DFT results

cubic Cr₄Mn₃LaO₁₂ [Im-3]
functional: DFT-PBE
net moment: 0.00 μB/formula unit

TiWCo4Ru2Al4 [Pmm2]
functional: DFT (r2SCAN)
remark: another spin order may be lower
total magnetic moment: 2.33 μB/formula unit